crystal; symmetry; functional; enthalpy of formation [eV/atom]
intermetallic Ca2Rh3Bi; R-3m; r²SCAN; -0.50